crystal, space group, functional, result
CuAl, Pm-3m, PET-OMat-S (machine-learned potential), volume of the unit cell 26.36 Å³; number of formula units Z 1
Na2SnBr4, Cmmm, WC, unit cell volume (14 atoms) 432.9 Å³; volume per atom 30.92 Å³